Calculated properties

When MgHf2C (R3m) is calculated with DFT (LDA), the electronic DOS in a window of about ±0.2 eV centered on the Fermi energy is 0.623 states/eV per atom and the average Fermi velocity is 3.183 10⁵ m/s. We ran HISS+SOC on the (100) surface of LaZnSi (I-4m2) (6.3 Å film) and found that its electronic DOS in a window of about ±0.2 eV centered on the Fermi energy is 0.616 states/eV per atom. When SrY4S5 (R-3m) is calculated with vdW-DF3-opt2 (remark: doubtful), the electronic DOS in a window of about ±0.2 eV centered on the Fermi energy is 0.364 states/eV per atom. We ran r2SCAN+SOC on Sc2GeS (P63/mmc) and found that its electronic DOS in a window of about ±0.2 eV centered on the Fermi energy is 0.236 states/eV per atom. When the (110) face of Ti4TaFe5 (P4/mmm) (thickness t = 8.3 Å) is calculated with DFT-PBEsol, the electronic DOS in a window of about ±0.2 eV centered on the Fermi energy is 0.830 states/eV per atom. When the (110) face of Pt (I4/mmm) (thickness t = 21.3 Å) is calculated with DFT-PBEsol, the electronic DOS in a window of about ±0.2 eV centered on the Fermi energy is 1.166 states/eV per atom. We ran rev-vdW-DF2 on Zr5Hg (P4/mmm) and found that its electronic DOS in a window of about ±0.2 eV centered on the Fermi energy is 1.096 states/eV per atom. When IrIn4 (Im-3m) (lattice fixed to that of FeIn4) is calculated with PBEsol+SOC, the electronic DOS in a window of about ±0.2 eV centered on the Fermi energy is 0.725 states/eV per atom. We ran MS-PBEl on the (100) face of Ca2Pd3Sb2 (C2/m) (thickness t = 14.9 Å) and found that its electronic DOS in a window of about ±0.2 eV centered on the Fermi energy is 0.469 states/eV per atom. When CuP (Cmcm) (on the lattice of RuP) is calculated with rev-vdW-DF2, the electronic DOS in a window of about ±0.2 eV centered on the Fermi energy is 0.403 states/eV per atom. When the (101) surface of MgPt5Zn4 (P4/mmm) (8.5 Å film) is calculated with r2SCAN+SOC, the electronic DOS in a window of about ±0.2 eV centered on the Fermi energy is 0.291 states/eV per atom. When the (010) face of YRhGa (Pnma) (thickness t = 6.4 Å) is calculated with r2SCAN+SOC, the electronic DOS in a window of about ±0.2 eV centered on the Fermi energy is 0.524 states/eV per atom. When NiRh4Al5 (P4/m) is calculated with WC, the electronic DOS in a window of about ±0.2 eV centered on the Fermi energy is 0.415 states/eV per atom. When V3MoN4 (P-6m2) is calculated with DFT-PBEsol, the electronic DOS in a window of about ±0.2 eV centered on the Fermi energy is 0.324 states/eV per atom, the G_H is 274.7 GPa, the modulus of elasticity (Hill average) is 659.1 GPa, the c11 is 696.5 GPa, the c12 is 176.9 GPa and the c13 is 161.4 GPa. We ran DFT (LDA) on Sc2SbSe (R-3m) and found that its electronic DOS in a window of about ±0.2 eV centered on the Fermi energy is 0.475 states/eV per atom and its average Fermi velocity is 4.932 10⁵ m/s. When the (100) face of VPt2Pd6 (Fmmm) (thickness t = 5.8 Å) is calculated with DFT-HSE06, the electronic DOS in a window of about ±0.2 eV centered on the Fermi energy is 0.505 states/eV per atom. When Pt4NiCu3 (P4/mmm) (-1.5% [100] uniaxial strain) is calculated with DFT-r2SCAN, the electronic DOS in a window of about ±0.2 eV centered on the Fermi energy is 0.651 states/eV per atom, the spin polarisation near the Fermi level is -34.37 %, the largest local spin magnetic moment μ_spin is 1.089 μ_B, the ΔE vs. the undeformed cell is 1.315 meV atom⁻¹ and the applied uniaxial stress (σ > 0 for tension) is -2.059 GPa. We ran DFT-HSE06 on HfPtSe2Te2 (P-3m1) and found that its electronic DOS in a window of about ±0.2 eV centered on the Fermi energy is 0.123 states/eV per atom. When W2GaP (P4mm) (lattice fixed to that of W2SiP) is calculated with DFT-r2SCAN, the electronic DOS in a window of about ±0.2 eV centered on the Fermi energy is 0.264 states/eV per atom and the average Fermi velocity is 4.034 10⁵ m/s. When Fe6SiGe (P4/mmm) (spins ferromagnetic) is calculated with rMGGAC, the electronic DOS in a window of about ±0.2 eV centered on the Fermi energy is 0.713 states/eV per atom, the spin polarisation near the Fermi level is -46.48 % and the largest local spin magnetic moment μ_spin is 2.680 μ_B. When MoPdNi2Ge2 (P4mm) (strained +1.8% in shear between [110] and [001]) is calculated with BLYP, the electronic DOS in a window of about ±0.2 eV centered on the Fermi energy is 0.829 states/eV per atom. When LaCoAlGa (Cmc21) is calculated with AM05+U+SOC, the electronic DOS in a window of about ±0.2 eV centered on the Fermi energy is 0.445 states/eV per atom. When the (110) face of Au4Si (C2221) (thickness t = 14.0 Å) is calculated with DFT-r2SCAN (remark: doubtful), the electronic DOS in a window of about ±0.2 eV centered on the Fermi energy is 0.162 states/eV per atom. When V5TaIr2 (P-4m2) is calculated with DFT-r2SCAN, the electronic DOS in a window of about ±0.2 eV centered on the Fermi energy is 0.540 states/eV per atom.